Computed values

Crystal & Symmetry & Functional & Result \\
\hline
LiIn2NbO6 & R3, #146 & SevenNet-0+D3(BJ) (machine-learned potential) & cell volume V (hexagonal axes) 365.8 Å³; number of atoms in the cell 30 \\
HfTa7C5 & R3m, #160 & MACE-MPA-0 (machine-learned potential) & cell volume V (hexagonal axes, Z = 3) 516.2 Å³ \\
AlCrRh4Ga2 & P4/mmm & GGA-PBEsol & conventional cell volume (8 atoms) 106.4 Å³ \\
Ti9Si5Te2 & P4_2/mcm, #132 & r²SCAN & conventional cell volume 523.8 Å³; number of atoms in the cell 32 \\
NiCu8In5 & Amm2 & SOGGA & volume of the unit cell 406.9 Å³; number of formula units Z 2 \\
InGaS3 & Cmc2_1, #36 & HSE06+D3(BJ) & conventional cell volume (Z = 4) 429.3 Å³ \\
BaNi3O4 & Cmmm, #65 & GGA-PBEsol & cell volume V (Z = 2) 228.7 Å³ \\
Pd3Cu & I4/mmm, #139 & PET-OMat-S (machine-learned potential) & conventional cell volume 116.1 Å³; number of atoms in the cell 8 \\